Calculated properties

Cs2Na2HfTe4 (space group C222) by DFT-LDA => unit-cell volume (18 atoms) 710.6 Å³, volume per atom 39.48 Å³
RuTi5 (space group Cmmm, #65) by HISS => unit-cell volume (Z = 2) 193.1 Å³
BaSb2Sn2 (space group R-3m, #166) by r2SCAN+rVV10 => unit-cell volume (hexagonal axes, Z = 3) 509.3 Å³, volume per atom 33.95 Å³
Al5Ni4Ti (space group P4/mmm, #123) by r2SCAN meta-GGA => unit-cell volume 125.8 Å³, number of formula units Z 1
AuSnSrZn2 (space group I4mm, #107) by r2SCAN meta-GGA => unit-cell volume 226.5 Å³, number of atoms in the cell 10
Cs2PdTl2 (space group I4/mmm, #139) by optB86b-vdW => unit-cell volume 365.7 Å³, number of formula units Z 2
Sm3YO4Br4 (space group I4mm) by HSE06 hybrid DFT (remark: doubtful: it relaxed to a cell whose proportions differ from the given one's by over 8%) => unit-cell volume (24 atoms) 550.0 Å³, volume per atom 22.91 Å³
Ca2O6SrTe (space group R-3, #148) by r2SCAN+D4 => unit-cell volume (hexagonal axes, Z = 3) 425.1 Å³